Compound, Symmetry, Theory, Result
LaCa2N, #139, r2SCAN, unit cell volume (Z = 2) 222.7 Å³
PuCrO6, #5, r2SCAN+rVV10, cell volume V (16 atoms) 217.9 Å³; volume per atom 13.62 Å³
Ru4Zr2HfGe2Si2, #71, HSEsol, volume of the unit cell (Z = 2) 340.1 Å³; volume per atom 15.46 Å³
Ga2InScN4, #123, r2SCAN, unit cell volume 87.48 Å³; number of atoms in the cell 8
ZnHg2S3, #9, r2SCAN+rVV10, cell volume V (Z = 4) 557.8 Å³; volume per atom 23.24 Å³
SnPb3S4, Pm-3m, LDA, unit-cell volume 192.8 Å³; number of formula units Z 1
Ni2Cr2Nb2C, #119, PBE, unit-cell volume (Z = 8) 707.8 Å³; volume per atom 12.64 Å³
ZnInPt2, #47, PBEsol, unit cell volume 62.58 Å³; number of formula units Z 1; volume per atom 15.64 Å³